Calculated properties

| Crystal | Symmetry | Theory | Result |
|---|---|---|---|
| AuZn3 | Pmm2, no. 25 | r²SCAN | unit cell volume 59.94 Å³; number of atoms in the cell 4 |
| MgTaAu2 | Pmmm | HSE03+SOC | unit cell volume 69.43 Å³; number of formula units Z 1 |
| Ti3Sn | Pm-3m, no. 221 | PBE | unit cell volume (4 atoms) 72.75 Å³ |
| UAu2Sn | I4/mmm, no. 139 | r²SCAN | unit cell volume 177.7 Å³; number of formula units Z 2; volume per atom 22.21 Å³ |
| Cu8AgPd5In6Sn4 | Pm, no. 6 | r²SCAN | unit cell volume 455.1 Å³; number of formula units Z 1 |
| silver aluminum sulfide (AgAlS2) | P3m1, no. 156 | HSE06 | unit cell volume (4 atoms) 73.55 Å³; volume per atom 18.39 Å³ |
| KSbF4 | P4/nmm, no. 129 | r2SCAN+rVV10 | unit cell volume (12 atoms) 211.3 Å³; volume per atom 17.61 Å³ |
| Ti2Co3Sn2 | R3m | r²SCAN | unit cell volume (hexagonal axes, Z = 3) 318.2 Å³; volume per atom 15.15 Å³ |